compound	space group	functional	result
wurtzite mercury sulfide	#186	DFT-PBEsol	unit-cell volume 102.2 Å³; number of formula units Z 2
RhIr2CoY2	#12	HISS	unit cell volume 202.1 Å³; number of formula units Z 2